Computed values

| Formula | Symmetry | Case | Method | Remark | Result | experiment |
|---|---|---|---|---|---|---|
| Mg16IrAl12 | R3m | - | r2SCAN meta-GGA | - | Fermi-level density of states 0.32 per eV per atom | - |
| LaPtAu | Pmma | - | r2SCAN meta-GGA | - | enthalpy of formation -1.02 eV atom⁻¹ | - |
| RbKAu2S2 | Amm2 | - | r2SCAN+rVV10 | - | electron effective mass m$_{e}$* along the a direction 0.25 m_e; c-axis electron effective mass 0.87 m_e; m$_{e}$*[010] 0.96 m_e | - |
| SrRh2As2 | I4/mmm | neutral Rh vacancy, Rh-rich | r2SCAN meta-GGA | - | energy of formation 1.03 eV | - |
| Sn$_{2}$NbAsP$_{6}$O$_{24}$ | R3 | - | G₀W₀@r2SCAN (with r2SCAN's spin-orbit coupling added) | - | theoretical minimum direct band gap (G0W0+SOC) 6.18 eV; theoretical E$_{g}$,dir − E$_{g}$ (G0W0+SOC) 0.06 eV | - |
| CuAl5S8 | F-43m | - | r2SCAN meta-GGA | - | electron polaron coupling constant α 0.774; E$_{b}$ (electron polaron) 44 meV; polaron mass for electrons 0.62 m_e; mean energy of the longitudinal polar phonons 56 meV | - |
| YTiP | P4/nmm | - | r2SCAN meta-GGA | - | imaginary part of the interband dielectric function at 0.5 eV 21; imaginary part of the interband dielectric function at 0.75 eV 29; imaginary part of the interband dielectric function at 1 eV 23; imaginary part of the interband dielectric function at 1.25 eV 21; imaginary part of the interband dielectric function at 1.5 eV 19; imaginary part of the interband dielectric function at 2 eV 13 | - |
| Sc$_{2}$Cu$_{2}$Ga | Immm | - | r2SCAN meta-GGA | - | Sc-site V$_{zz}$ 0.76 ×10²¹ V/m²; EFG asymmetry (Sc) 0.01; absolute value of eQV_zz/h at the scandium nucleus 4.02 MHz; highest-frequency Sc NQR line 0.862 MHz; Cu-site V$_{zz}$ 4.63 ×10²¹ V/m²; EFG asymmetry (Cu) 0.24 | - |
| LaMg$_{2}$PtGa | I4mm | - | r2SCAN meta-GGA | - | imaginary part of the interband dielectric function at 3 eV 7.8; imaginary part of the interband dielectric function at 5 eV 5.7 | - |
| BiAuOSe | P21 | - | r2SCAN shifted to the HSE06 gap | - | refractive index in the long-wavelength limit 2.98; high-frequency dielectric constant ε$_{∞}$ 8.87; 589 nm refractive index 3.50; birefringence in the long-wavelength limit 0.058; refractive-index anisotropy at 589 nm 0.260; lowest photon energy with direct absorption coefficient α$_{dir}$ ≥ 1 μm⁻¹ 1.99 eV | - |
| NbRhGe | F-43m | +0.5% [110] uniaxial strain | DFT (PBEsol) | doubtful | static dielectric constant 31.2 | - |
| La$_{5}$RhAu$_{2}$ | Pbam | - | r2SCAN meta-GGA | - | Fermi-level density of states 1.01 per eV per atom | - |
| Zr$_{2}$Si | I4/mmm | - | PET-MAD-S 1.6 (machine-learned potential) | - | enthalpy of formation -0.72 eV atom⁻¹ | Zr2Si (CuAl2 type, I4/mcm): formation enthalpy -50 kcal/mol (298 K) |
| MgFe$_{2}$O(PO$_{4}$)$_{2}$ | Pnma | - | HSE06 hybrid DFT | - | magnitude of the largest Fe magnetic moment within atomic spheres 4.04 Bohr magnetons; magnitude of the largest O magnetic moment within atomic spheres 0.11 Bohr magnetons | - |
| GdPdTl | P-62m | - | r2SCAN meta-GGA | - | unscreened plasma energy of the conduction electrons 3.56 eV; minimum unscreened ħω_p over polarizations 3.00 eV; lowest-energy plasmon 11.29 eV; plasmonic quality factor −ε$_{1}$/ε$_{2}$ at 633 nm 0.02; solar absorptivity of the opaque material 45 %; T$_{lum}$ (film thickness 10 nm) 28 % | - |
| PrMn$_{2}$Si$_{2}$ | I4/mmm | - | r2SCAN meta-GGA | - | Pr 5d PDOS per atom integrated over occupied states 2.4; occupied Pr 5d band center relative to the Fermi level -2.91 eV; Mn 3d PDOS per atom integrated over occupied states 5.6; occupied Mn 3d band center relative to the Fermi level -3.20 eV; Si 3p PDOS per atom integrated over occupied states 3.2; occupied Si 3p band center relative to the Fermi level -3.29 eV | - |
| SrRu$_{2}$GeN | Cmcm | - | r2SCAN meta-GGA | - | bare plasma frequency ω$_{pl}$ 3.46 eV; root-mean-square Fermi velocity 3.74 ×10⁵ m/s; electrical resistivity times electron MFP 16.4 ×10⁻¹⁶ Ω m²; ħω_p,min 3.36 eV; ω$_{p}$,max 3.58 eV; resistivity–mean free path product along the best axis 14.8 ×10⁻¹⁶ Ω m² | - |
| HfSiO$_{4}$ | I4$_{1}$/amd | C interstitial defect (C$_{i}$) | r2SCAN with HSE06 band edges | further charges may be stable | zero-phonon line energy E$_{ZPL}$ for capture of a hole by the defect with charge -1 4.07 eV; Franck–Condon relaxation energy on hole trapping by the -1 charge state 1.38 eV; emission maximum assuming radiative hole capture by a center of charge -1 2.69 eV; luminescence band width at 300 K for capture of a hole by the defect with charge -1 0.78 eV | - |
| MgSc$_{2}$N(10-10) surface | P6$_{3}$/mmc | 5.5 Å thick film | HSE06 hybrid DFT | - | theoretical energy gap 0.00 eV | - |
| Ni$_{3}$CuC | Pm-3m | - | r2SCAN meta-GGA | - | mean Bader basin volume V$_{Bader}$ of Ni 10.4 Å^3; mean Bader basin volume V$_{Bader}$ of Cu 12.2 Å^3; mean Bader basin volume V$_{Bader}$ of C 7.7 Å^3 | - |
| F-terminated diamond(110) covered by Cr$_{3}$Ga | - | - | r2SCAN with HSE06 band edges | this method failed its lab check | electron barrier height 0.74 eV; hole barrier height 4.56 eV | - |
| K3Na(SO4)2 | P-3m1 | (0001) surface, ending in half a plane of Na over K | r2SCAN meta-GGA | - | surface energy per unit area 0.48 J m⁻² | - |
| Mn$_{23}$FeO$_{32}$ | P-1 | - | r2SCAN+U | - | atomic volume 11.3 Å3/atom | - |
| BaZnO2 | P3121 | - | r2SCAN0, of the electrons alone, at long wavelengths | - | refractive index anisotropy (Δn) 0.009; index of refraction 1.858 | - |
| CaH4C4O6 | C2221 | - | r2SCAN meta-GGA | - | phonon cutoff frequency 3321 cm^-1; highest zone-centre LO frequency 3321 cm^-1; first moment of the normalized phonon density of states 922 cm^-1; Debye temperature from the mean phonon frequency 1769 K; largest gap in the phonon spectrum 1346 cm^-1; ZPE 171.5 meV per atom | - |
| CsKNi(CN)4 | C2/c | - | r2SCAN meta-GGA | - | vibrational free energy at 50 K 87 meV per atom; vibrational free energy at 100 K 83 meV per atom; vibrational free energy at 200 K 66 meV per atom; vibrational free energy at 298 K 41 meV per atom; vibrational free energy at 600 K -72 meV per atom; vibrational free energy at 1000 K -272 meV per atom | - |
| TiN(001) in contact with NaTaO$_{3}$(120) | - | - | r2SCAN+rVV10 | - | interfacial distance 2.06 Å | - |
| cubic HfC(100) on a hexagonal Zr$_{5}$Al$_{3}$C(10-10) substrate | - | - | r2SCAN+rVV10 | - | ideal work of separation (W$_{sep}$) 2.59 J m⁻²; minimum atom–atom distance between film and substrate 2.01 Å; contact potential difference Φ(film) − Φ(substrate) -0.521 eV | - |
| BaMg$_{2}$Ru$_{2}$O$_{7}$ | I4/mmm | - | r2SCAN meta-GGA | - | mean Bader basin volume V$_{Bader}$ of Ba 21.0 Å^3; mean Bader basin volume V$_{Bader}$ of Mg 4.4 Å^3; mean Bader basin volume V$_{Bader}$ of Ru 10.6 Å^3; mean Bader basin volume V$_{Bader}$ of O 12.3 Å^3 | - |
| TiPdAgIn | F-43m | - | r2SCAN meta-GGA | - | reflectivity (450 nm) 44 %; reflectivity (550 nm) 41 %; reflectivity (633 nm) 42 %; reflectivity (650 nm) 43 % | - |
| YHfGa$_{6}$ | P4/mmm | - | r2SCAN meta-GGA | - | Fermi-level density of states 0.26 per eV per atom | - |
| Rb$_{2}$MnCl$_{6}$ | Fm-3m | ↑↑ spin arrangement | DFT-LDA | - | largest atomic spin magnetic moment 2.692 Bohr magnetons | - |